First-principles data

| Compound | Symmetry | Method | Dimensionless electron–phonon coupling (EPC) strength λ | Percentage of the electron-phonon coupling constant λ from the three lowest branches [%] | Critical temperature for superconductivity [K] | Superconducting critical temperature Tc (anisotropic calculation) [K] | McMillan Tc [K] | Allen–Dynes Tc [K] |
|---|---|---|---|---|---|---|---|---|
| Au3TiTe4 | P-43m | PBEsol + SOC | 0.54 | 22 | 0.70 | 0.75 | 0.86 | 0.88 |